Cu$_2$BeHfTe$_4$ (space group P$\bar{4}$2m) by DFT (r2SCAN) -> net moment per formula unit 0.00 μB
VTaO$_4$ (space group Cmmm) by PW91 (remark: other calculations of this phase find no net moment) -> magnetic moment 1.98 μB/formula unit
CaHo$_2$ZrN$_4$ (space group I$\bar{4}$m2) by DFT (r2SCAN) (remark: 4f moments left out) -> total magnetization 0.00 μB per formula unit
NO$_2$Br (space group Cmc2$_1$) by r2SCAN+rVV10 -> magnetic moment 0.00 μB/formula unit
SrTiH5 (space group Pnma) by DFT (r2SCAN) -> magnetic moment 0.00 μB/formula unit
hexagonal GdCl$_3$ by hybrid DFT (HSE06) -> net moment 7.0 μB/formula unit
Cs2TlLaI6 (space group Fm-3m) by HSEsol -> total magnetic moment 0.00 μB/formula unit
PrNiSi (space group P4/nmm) by PBEsol+SOC (remark: another spin order may be lower) -> total magnetization 2.32 μB per formula unit
CsCl-type ScIr by r2SCANh -> magnetic moment per formula unit 0.00 μB
Eu$_2$GeSe$_4$ (space group P2$_1$) by PBE+U -> magnetic moment per formula unit 14.0 μB
BaMnSO (space group P2$_1$/m) by PBEsol+SOC -> magnetic moment per formula unit 0.00 μB
Fe2TlP (space group Pnma) by DFT (PBE) (remark: another spin order may be lower) -> magnetic moment per formula unit 4.06 μB
Ni7CrO16 (space group P-3m1) by r2SCAN+U+rVV10 (remark: the magnetic order is undecided) -> total magnetization per formula unit 2.00 Bohr magnetons
Li$_3$Ag$_2$H$_2$ (space group R$\bar{3}$m) by vdW-DF3-opt2 -> total magnetic moment per formula unit 0.00 μB
LiClO3 (space group P1) by DFT (r2SCAN) -> total spin moment 0.00 μB per formula unit
LuGdIn$_2$ (space group Fm$\bar{3}$m) by DFT (PBE) (remark: another spin order may be lower) -> magnetic moment 7.22 μB per formula unit